DFT results

Task: estimate the r2SCAN result for LaTc2Al2B in P4/mmm, tetragonal.
Answer: conventional cell volume (6 atoms) 104.1 Å³

Task: estimate the r²SCAN+rVV10 result for BaYAgTe2Se in C2/m, monoclinic.
Answer: conventional cell volume (Z = 4) 731.8 Å³ and volume per atom 30.49 Å³

Q: What does B3LYP give for Na3VB6O13 in P212121, orthorhombic (remark: it relaxed far from the starting structure)?
A: The conventional cell volume (Z = 4) is 1027 Å³ and the volume per atom is 11.16 Å³.

Q: What does r²SCAN+rVV10 give for Ba2IrTaO6 in Fm-3m, cubic?
A: The conventional cell volume (Z = 4) is 529.6 Å³ and the volume per atom is 13.24 Å³.

Q: What does r2SCAN give for Gd2ThO2N2 in R-3m, rhombohedral?
A: The conventional cell volume (hexagonal axes) is 325.3 Å³ and the number of atoms in the cell is 21.

Q: What does HSE06 give for Mg5SnS4Te2 in P3m1, trigonal?
A: The conventional cell volume (Z = 1) is 333.3 Å³ and the volume per atom is 27.78 Å³.

Q: What does PBEsol give for Ba2Ir4In3Ga in P-4m2, tetragonal?
A: The conventional cell volume (10 atoms) is 222.6 Å³.

Q: What does r2SCAN give for Yb2Cu3Zn8Al6 in R-3m, rhombohedral?
A: The conventional cell volume (hexagonal axes, Z = 3) is 881.2 Å³.